Calculated properties

r2SCAN predicts that tetragonal BaGa₃Al₄ (P4/mmm) has a nearest neighbours (Ga–Ga) of 2.61 Å, a nearest neighbours (Ga–Al) of 2.65 Å and a nearest neighbours (Ba–Ga) of 3.49 Å.
r2SCAN gives tetragonal AuAlSi₂As₄ (I4̄) a volume of 22 Å³ per atom.
r2SCAN gives monoclinic Ta₂S₃ (P2₁/m) an interband ε2 (3 eV) of 10 and an interband ε2 (5 eV) of 8.1.
r2SCAN predicts that orthorhombic Pd₅Au₆Bi (Immm) has a plasma frequency of 3.81 eV, a rms Fermi velocity of 5.50 ×10⁵ m/s, a resistivity times mean free path of 19.9 ×10⁻¹⁶ Ω m², a lowest plasma frequency of 3.74 eV, a highest plasma frequency of 3.91 eV and a resistivity times mean free path along best axis of 19.0 ×10⁻¹⁶ Ω m².
r2SCAN gives rhombohedral calcium hafnate (R3̄) a volume of 13 Å³ per atom.
r2SCAN with HSE06 band edges predicts that a Sn-for-In substitution in tetragonal ordered In₀.₅Al₀.₅P (P4̄m2) (Δμ at the growth limit of lowest defect ΔH_f) (remark: further charges may be stable) has a formation energy with Fermi level in mid gap of 0.15 eV.
r2SCAN + SOC predicts that monoclinic K₂CaAs₂O₇ (P2₁/c) has a valence spin splitting of 0.00 meV, a valence spin splitting coefficient α of 0.00 eV Å, a conduction spin splitting of 0.00 meV and a conduction spin splitting coefficient α of 0.00 eV Å.
Boltzmann equation in r2SCAN, with Sb's mass set to 69.7 predicts that monoclinic gallium antimonate (P2₁/c) (temperature: 300, mass of: Sb, mass: 69.7) has a share of the lattice thermal conductivity that is tunnelling between modes at 300 K by the Boltzmann equation in r2SCAN, with one element's mass changed of 2.10 %, a share of the heat-carrying phonons' scattering that is by four-phonon collisions at 300 K by the Boltzmann equation in r2SCAN, with one element's mass changed of 5.2 %, a free path beyond which half of the heat is carried at 300 K by the Boltzmann equation in r2SCAN, with one element's mass changed of 40.3 nm, a lattice thermal conductivity along a at 300 K by the Boltzmann equation in r2SCAN, with one element's mass changed of 18.77 W/(m K), a lattice thermal conductivity along b at 300 K by the Boltzmann equation in r2SCAN, with one element's mass changed of 15.99 W/(m K) and a lattice thermal conductivity along c at 300 K by the Boltzmann equation in r2SCAN, with one element's mass changed of 20.06 W/(m K).